First-principles data

compound, symmetry, case, method, result
Cu3Si, I4/mmm, -, "PET-MAD, harmonic, on a structure that the potential relaxed and DFT didn't", MLIP ratio of the top to the bottom of the first phonon gap (1 if gapless) 1; vibrational zero-point energy calculated with a machine learning force field 35.7 meV per atom; vibrational contribution to the entropy at T = 298 K (ML potential) 118.0 J/(mol K)
ScCo₂B₂, I4/mmm, -, "PBEsol, harmonic, at constant volume", PBEsol harmonic phonon heat capacity CV at 298 K 96.0 J/(mol K)
Ag₃BrF₃, C2/m, -, DFT (r2SCAN), energy above the hull (EAH) 22 meV per atom; E_coh per atom 2.82 eV per atom; DOS(EF) 0.54 per eV per atom; band value of the electronic specific heat coefficient 8.89 mJ/(mol K²); ρ 6.00 g/cm^3
Co₂PtCu₂, Pmma, -, r²SCAN+DMFT at 600 K with a fixed double counting, magnetic-ion share of the DMFT DOS at the gap edge where that share is smaller (0 if gapless or if a wide band sets the gap) 0.00 %; electronic heat capacity coefficient by DMFT 32.0 mJ/(mol K²)
VCo₄Al₅(101) surface, P4/mmm, 11.0 Å thick layer, PBEsol+DMFT, electronic specific heat coefficient Cel/T 51.35 mJ/(mol K²)
Eu₂AmMoO₆, P1̄, -, r²SCAN+U, DOS(EF) 0.75 per eV per atom; band value of the electronic specific heat coefficient 17.7 mJ/(mol K²); ρ 8.62 g/cm^3; energy of formation including the spin-orbit interaction -2.959 eV per atom; total DOS at the Fermi energy calculated with SOC 0.85 per eV per atom
A15 Mo₃Ge, -, -, "r²SCAN, quasi-harmonic to first order, at constant pressure, with the electrons' part, if any", heat capacity at constant pressure at 300 K (r2SCAN) 94.8 J/(mol K)
TaFe₃B₂, P6/mmm, -, DFT (r2SCAN), energy above the hull (EAH) 248 meV per atom; E_coh per atom 5.89 eV per atom; DOS(EF) 0.45 per eV per atom; band value of the electronic specific heat coefficient 6.36 mJ/(mol K²); ρ 10.03 g/cm^3; energy of formation including the spin-orbit interaction -0.171 eV per atom